## BiCu(CO$_{3}$)$_{2}$ (P2$_{1}$/c, #14)
r2SCAN+rVV10 results
unit cell volume: 487.2 Å³
number of atoms in the cell: 40

## LaIBr (R3m, #160)
r2SCAN+D4 results
volume of the conventional unit cell (hexagonal axes): 340.7 Å³
number of formula units Z: 3

## Ba2TiSnO6 (Fm-3m)
GGA-PBEsol results
unit cell volume: 530.3 Å³
number of formula units Z: 4

## CePt$_{2}$Sn$_{2}$ (P4/nmm, #129)
r²SCAN results
unit-cell volume (Z = 2): 225.1 Å³

## Mg$_{3}$CdZn$_{2}$Te$_{6}$ (P3m1, #156)
r²SCAN results
unit cell volume: 387.2 Å³
number of atoms in the cell: 12

## WFe$_{3}$C (P4/mmm, #123)
r²SCAN results
volume of the conventional unit cell: 57.55 Å³
number of atoms in the cell: 5

## KCuZrS$_{3}$ (Cmcm, #63)
r²SCAN results
unit-cell volume (24 atoms): 519.4 Å³

## Pb$_{2}$SnGeTe$_{4}$ (Cm, #8)
HSE results
volume of the unit cell (16 atoms): 521.8 Å³

## Ti$_{2}$PtN (Cmcm, #63)
r²SCAN results
unit cell volume (16 atoms): 202.1 Å³

## Sc$_{2}$W$_{3}$N$_{6}$ (P6$_{3}$/mmc, #194)
r²SCAN results
unit cell volume (22 atoms): 242.4 Å³
volume per atom: 11.02 Å³

## Mo$_{9}$Ge (P$\bar{4}$m2, #115)
r²SCAN results
unit cell volume: 622.0 Å³
number of formula units Z: 4

## TiMo3 (Immm)
GGA-PBEsol results
unit cell volume: 121.7 Å³
number of atoms in the cell: 8

## Mg$_{4}$IrAuIn$_{2}$ (P$\bar{6}$m2, #187)
DFT-LDA results
unit cell volume (Z = 1): 153.9 Å³
volume per atom: 19.24 Å³

## C$_{8}$H$_{9}$NSe (P$\bar{1}$, #2)
HSE06+D3 results
unit cell volume: 405.5 Å³
number of formula units Z: 2

## TaVB$_{2}$ (Pmc2$_{1}$, #26)
r²SCAN results
cell volume (8 atoms): 81.52 Å³

## BaFe$_{2}$C$_{2}$ (I4/mmm, #139)
SOGGA results
cell volume: 133.3 Å³
number of atoms in the cell: 10

## CdWS$_{4}$ (I4$_{1}$/a, #88)
MACE-MPA-0 (machine-learned potential) results
cell volume: 780.2 Å³
number of formula units Z: 4
volume per atom: 32.51 Å³

## La8Ru3Si12 (P-6m2)
r²SCAN results
volume of the conventional unit cell: 518.2 Å³
number of atoms in the cell: 23

## BaSr$_{3}$O$_{4}$ (Cmmm, #65)
GGA-PBEsol results
conventional cell volume: 284.4 Å³
number of formula units Z: 2

## Zr2VTa (R-3m)
HSE results
remark: not the ground state; doubtful: the cells may be in different spin or electronic states, so their differences needn't come from the stated change
unit cell volume (hexagonal axes): 245.9 Å³
number of formula units Z: 3
volume per atom: 20.49 Å³

## NbP2S6 (P1)
r2SCAN+rVV10 results
volume of the unit cell: 200.1 Å³
number of atoms in the cell: 9

## MgTiHgGa (Pmmm)
r²SCAN results
cell volume V (Z = 1): 70.81 Å³

## Hf$_{3}$ZrZnGa$_{11}$ (P4mm, #99)
r²SCAN results
conventional cell volume (Z = 1): 267.5 Å³
volume per atom: 16.72 Å³

## graphite (C) (P63/mmc)
BEEF-vdW results
remark: doubtful: it relaxed to a cell whose proportions differ from the given one's by over 8%
cell volume V: 38.53 Å³
number of atoms in the cell: 4
volume per atom: 9.632 Å³